## RhAuCd2H2 (P4/mmm)
r2SCAN results
unit-cell volume: 78.36 Å³
number of atoms in the cell: 6
volume per atom: 13.06 Å³

## ZrTiSi4 (Amm2)
LDA results
unit-cell volume: 178.9 Å³
number of formula units Z: 2
volume per atom: 14.91 Å³

## Li4Ta7PoO22 (R3, rhombohedral)
r²SCANh results
unit-cell volume (hexagonal axes): 2483 Å³
number of formula units Z: 6

## In4ClF3 (R3, rhombohedral)
r²SCAN+rVV10 results
unit-cell volume (hexagonal axes): 1645 Å³
number of formula units Z: 9